La2Pd6Cu intermetallic (C2/m) by DFT-r2SCAN => magnitude of the Cu quadrupole coupling constant 24.0 MHz, highest Cu NQR frequency 12.2 MHz
Ba2Bi2O2Se3 (C2/m), electrons by HSE06 + SOC => thermopower at 900 K for a doping level of 1e+18 cm⁻³ -658 μV/K, thermopower at 900 K for a doping level of 1e+19 cm⁻³ -460 μV/K, thermopower at 900 K for a doping level of 1e+20 cm⁻³ -262 μV/K, thermopower at 900 K for a doping level of 1e+21 cm⁻³ -63 μV/K
barium chromium sulfide (BaCrS2) (P4/nmm) by DFT-r2SCAN => mean Bader atomic volume of barium 27.0 Å³, mean Bader atomic volume of chromium 12.0 Å³, mean Bader atomic volume of sulfur 29.2 Å³
FeP3O9 (iron(III) metaphosphate) (Cc) by r²SCAN+U => mean Bader atomic volume of iron 7.4 Å³, mean Bader atomic volume of phosphorus 2.8 Å³, mean Bader atomic volume of oxygen 15.8 Å³